Simulation summary

Al₅PAs₄ (R3m, #160)
functional: MACE-MPA-0 (machine-learned potential)
unit cell volume (hexagonal axes): 684.1 Å³
number of atoms in the cell: 30